Simulation summary

WZ gallium arsenide, p-type transport by HSE06 + spin-orbit coupling -> highest power factor over relaxation time (300 K) 3.8 ×10¹⁰ W/(m K² s), highest power factor over relaxation time (600 K) 15 ×10¹⁰ W/(m K² s), highest power factor over relaxation time (900 K) 31 ×10¹⁰ W/(m K² s)